Simulation summary

crystal; symmetry; theory; result
M-fergusonite NbTbO4; -; r²SCAN; "√⟨u²⟩ per Cartesian component for Tb at 298 K 0.065 Å; √⟨u²⟩ per Cartesian component for Nb at 298 K 0.063 Å; √⟨u²⟩ per Cartesian component for O at 298 K 0.082 Å"
Ba2CoReO6; Fm-3m; r2SCAN+U; "√⟨u²⟩ per Cartesian component for Ba at 298 K 0.079 Å; √⟨u²⟩ per Cartesian component for Co at 298 K 0.074 Å; √⟨u²⟩ per Cartesian component for Re at 298 K 0.060 Å; √⟨u²⟩ per Cartesian component for O at 298 K 0.089 Å"
MnSO4; No. 63; r2SCAN+U; "√⟨u²⟩ per Cartesian component for Mn at 298 K 0.097 Å; √⟨u²⟩ per Cartesian component for S at 298 K 0.080 Å; √⟨u²⟩ per Cartesian component for O at 298 K 0.105 Å"
MgTiNi2Sb2 (magnesium titanium nickel antimonide); No. 122; r²SCAN; "√⟨u²⟩ per Cartesian component for Mg at 298 K 0.085 Å; √⟨u²⟩ per Cartesian component for Ti at 298 K 0.068 Å; √⟨u²⟩ per Cartesian component for Ni at 298 K 0.071 Å; √⟨u²⟩ per Cartesian component for Sb at 298 K 0.065 Å"